HgZnTe2 in Pmn21, electrons
functional: HSE06 with spin–orbit coupling
S at carrier concentration 1e+18 cm⁻³ and T = 300 K: -157 μV/K
S at carrier concentration 1e+19 cm⁻³ and T = 300 K: -49 μV/K

tetragonal AgGaS<sub>2</sub>, +1.6% (110) biaxial strain
functional: DFT-HSE06
effective mass of electrons: 0.19 m_e

MoV<sub>2</sub>S<sub>6</sub> in R-3, +0.8% uniaxial deformation along [11-20]
functional: r²SCAN+rVV10
density of states within about 0.2 eV of the Fermi energy: 0.583 states/eV per atom
E<sub>strained</sub> − E<sub>unstrained</sub>: 0.618 meV/atom
σ (uniaxial, tension positive): 1.300 GPa

NiPd<sub>6</sub>Cu in P4/mmm
functional: DFT-r2SCAN
magnetization: 0.26 T